DFT results

crystal	symmetry	method	result
Ti5CoNi4	P4/mmm, #123	r²SCAN with spin–orbit coupling	m_orb(Co) for M ∥ c 0.037 Bohr magnetons; Co orbital moment for magnetization along the a axis 0.038 Bohr magnetons
Hf3Fe2Ir	P4/mmm	r²SCAN with spin–orbit coupling	m_orb(Fe) for M ∥ c 0.027 Bohr magnetons
Co2AlB2	P4/mbm, #127	r²SCAN with spin–orbit coupling	m_orb(Co) for M ∥ c 0.015 Bohr magnetons
Pt2CoGa	P4/mmm	r²SCAN with spin–orbit coupling	m_orb(Co) for M ∥ c 0.099 Bohr magnetons
AgCrTe2	R3m, #160	r²SCAN with spin–orbit coupling	m_orb(Cr) for M ∥ c 0.027 Bohr magnetons
Fe5Pd6Cu	Immm, #71	r²SCAN with spin–orbit coupling	Cu orbital moment for magnetization along the a axis 0.003 Bohr magnetons; m_orb(Cu) for M ∥ b 0.005 Bohr magnetons
CrFe3	Cmmm	r²SCAN with spin–orbit coupling	Cr orbital moment for magnetization along the a axis -0.011 Bohr magnetons; m_orb(Cr) for M ∥ c 0.001 Bohr magnetons
Ti4Ta2In	C2/m, #12	r²SCAN with spin–orbit coupling	orbital moment μ_L of In for spins parallel to [−0.08 0 1] -0.004 Bohr magnetons